Simulation summary

Formula; Functional; Electrons part of heat capacity [J/(mol K)]
MnP-type palladium monosilicide (PdSi); r2SCAN; 0.4